DFT results

scandium dioxide (P$\bar{1}$, triclinic)
functional: DFT (PBEsol)
density of states N(E) averaged over approximately E$_F$ ± 0.2 eV: 0.315 states/eV per atom

KBaIrH$_6$ (F$\bar{4}$3m, cubic)
functional: HSE06 hybrid DFT
calculated VBM–CBM gap: 4.37 eV

GeSb2B6N6Te (P3), (0001) surface
functional: r²SCAN+rVV10
surface energy: 0.14 J/m²

ZnTe (P63mc), Sb on Te's site, site 2b at 1/3 2/3 0.47
functional: r²SCAN+rVV10 with HSE06 band edges
emission FWHM at 300 K for electron capture in charge state 0: 0.19 eV

C$_{10}$H$_{12}$O$_8$ (P$\bar{1}$, triclinic)
functional: rVV10
min. optical phonon freq. at Γ (imag. as negative): 46.95 cm^-1

chalcopyrite Ga$_{0.5}$Al$_{0.5}$N, (100) in-plane biaxial strain of +0.8%
functional: MS-B86bl
strain energy: 2.206 meV atom⁻¹
average in-plane stress (tensile positive): 1.825 GPa

BaRu2BP (I4mm), neutral Ru-on-P antisite, 25-atom cell, from the pure elements
functional: N12
remark: doubtful: it includes the strain energy of another functional's geometry
ΔE$_f$: 5.62 eV

KPSeS$_2$ (Immm, orthorhombic)
functional: r²SCAN+rVV10 shifted to the HSE06 gap
calculated excess of the optical onset over the energy gap: 0.23 eV
photon energy hν at the 10 per micron onset of direct absorption: 2.95 eV
direct-transition absorption coefficient α(589 nm): 0.00 per μm
ideal solar cell efficiency for a 0.5 μm thick absorber with direct absorption only: 13.6 %

VMoTe4 (P-6m2)
functional: r²SCAN+rVV10
magnetization: 0.075 T

MgAl$_2$Se$_4$ (R$\bar{3}$m, rhombohedral), sheet, 1L
functional: DFT-LDA
cleavage energy: 0.13 J/m²

Cs$_3$AgHg$_2$Cl$_8$ (P$\bar{3}$m1, trigonal)
functional: r²SCAN+rVV10
main component V$_{zz}$ of the EFG tensor at Ag: -2.65 ×10²¹ V/m²
electric field gradient asymmetry η at the silver nucleus: 0.00

Ag$_3$CuSe$_2$ (R32, rhombohedral)
functional: HSE06 hybrid DFT
calculated minimum direct band gap: 0.868 eV

Fe$_4$IrAl$_5$ (P4/mmm, tetragonal)
functional: MS-B86bl
remark: doubtful: it includes the strain energy of another functional's geometry
ΔH$_f$: -0.43 eV atom⁻¹

BrN3Pb (P21/m, monoclinic)
functional: G0W0+BSE
ground-state direct-exciton binding energy: 0.773 eV
E$_{opt}$ (first bright exciton): 3.743 eV
strong optical absorption onset E$_{onset}$ at 10 μm⁻¹: 3.612 eV
reflectance at 589 nm: 17.94 %
real part of the complex refractive index at 589 nm: 2.470

protactinium dioxide (Fm$\bar{3}$m, cubic)
functional: r2SCAN meta-GGA
remark: metallic, and in good metals electrons carry most of the heat
electronic thermal conductivity from the Wiedemann–Franz law at 300 K: 20 W/mK
B/G: 1.99
longitudinal speed of sound: 5.81 km s⁻¹
transverse acoustic velocity: 3.19 km s⁻¹
mean acoustic wave velocity: 3.56 km s⁻¹
Debye characteristic temperature: 446 K
lower limit of lattice thermal conductivity: 1.2 W/mK

TlV$_3$S$_5$ (C2/m, monoclinic)
functional: r2SCAN meta-GGA
main component V$_{zz}$ of the EFG tensor at Tl: -6.59 ×10²¹ V/m²
electric field gradient asymmetry η at the thallium nucleus: 0.90

Zn$_3$InAlO$_6$ (R3m, rhombohedral)
functional: r2SCAN meta-GGA
ΔH$_f$: -2.05 eV atom⁻¹

Sn$_3$HfS$_3$Se$_5$ (P3m1, trigonal)
functional: HSE06 hybrid DFT
remark: doubtful: it includes the strain energy of another functional's geometry
ΔH$_f$: -0.69 eV atom⁻¹

HfNbTa$_2$Ge$_2$ (Cmcm, orthorhombic), at p = 10 GPa
functional: DFT (PBEsol)
min. optical phonon freq. at Γ (imag. as negative): -52.58 cm^-1

Sc3As2P (P-3m1)
functional: r2SCAN meta-GGA
plasma energy ħω_p: 2.68 eV
√⟨v_F²⟩: 7.13 ×10⁵ m/s
resistivity–mean free path product (ρλ): 49.6 ×10⁻¹⁶ Ω m²
lowest Drude plasma frequency: 2.67 eV
plasma frequency along the direction where it is highest: 2.68 eV
product of bulk resistivity and mean free path (ρ$_{0λ}$) along the optimal axis: 49.4 ×10⁻¹⁶ Ω m²

Cu2ZnSnS4 (I-42m), holes
functional: r²SCAN+SOC
remark: The undoped crystal's own electrons and holes change the coefficient by 10 μV/K or more up to 10¹⁹ per cm³ at 600 K and up to 10²⁰ at 900 K, and the second set's often at heavier doping and lower temperature too. Those values, of which some even have their sign reversed, hang on the gap, and on giving electrons and holes the same relaxation time. r2SCAN usually makes a gap too narrow. HSE06 gives these bands a gap of 1.16 eV
thermopower at 900 K for a doping level of 1e+18 cm⁻³: -100 μV/K
thermopower at 900 K for a doping level of 1e+19 cm⁻³: 72 μV/K
thermopower at 900 K for a doping level of 1e+20 cm⁻³: 334 μV/K
thermopower at 900 K for a doping level of 1e+21 cm⁻³: 174 μV/K

C$_{14}$H$_9$Cu$_2$N$_5$S$_2$ (P2$_1$, monoclinic)
functional: r²SCAN+rVV10
average Cu Bader charge: 0.71 e
average C Bader charge: 0.28 e
average N Bader charge: -1.34 e
average H Bader charge: 0.13 e
average S Bader charge: 0.12 e

Ag2 Al1 Mn1 Se4 (I-4), evaluated at temperature T = 300 K
functional: r²SCAN+rVV10
remark: metallic, and in good metals electrons carry most of the heat; the lattice part leaves out scattering by electrons, so may be too high
a-axis lattice thermal conductivity of a single 100 nm grain: 0.74 W/mK
intragranular κ$_{lat}$ along the b axis (grain size 100 nm): 0.74 W/mK
lattice thermal conductivity κ$_L$ of an individual 100 nm crystallite along the c axis: 0.68 W/mK

Zn7Ga2 (P-31m)
functional: r2SCAN meta-GGA
ε′(633 nm): -35
imaginary relative permittivity (2nk) at 633 nm: 12

K$_5$CuAs$_2$ (P6$_3$/mmc, hexagonal)
functional: r²SCAN+rVV10
hull distance: 0.0 meV atom⁻¹
atomisation energy per atom: 2.32 eV atom⁻¹
crystal density: 2.60 g/cc

La2AgSnSe5 (Cmc21)
functional: r²SCAN+rVV10
ΔH$_f$: -1.40 eV atom⁻¹

calcite-type cadmium carbonate
functional: r2SCAN meta-GGA
mean Cd Bader volume: 14.2 Å^3
mean C Bader volume: 3.1 Å^3
mean O Bader volume: 13.4 Å^3

Ce$_2$UN$_3$ (Immm, orthorhombic)
functional: r2SCAN meta-GGA
DOS at the Fermi level (SOC included): 0.63 per eV per atom

Ca$_5$MgGe$_2$O$_2$ (Imm2, orthorhombic)
functional: HSE06 hybrid DFT
atomic volume: 20.0 Å^3/atom

Y$_2$Ta$_3$Si$_4$ (P2$_1$/c, monoclinic)
functional: r2SCAN meta-GGA
ΔH$_f$: -0.81 eV atom⁻¹

Rb$_2$PdH$_6$ (Fm$\bar{3}$m, cubic)
functional: HSE06+BSE
E$_{opt}$ (first bright exciton): 3.742 eV
refractive index at 589 nm including excitonic effects: 1.958

4H-SiC with an a-Hf$_{0.7}$Nb$_{0.3}$O$_{2.15}$ overlayer
functional: r²SCAN with hybrid band edges
remark: a learned potential made the glass
barrier height for holes going from 4H-SiC to Hf$_{0.7}$Nb$_{0.3}$O$_{2.15}$: 2.192 eV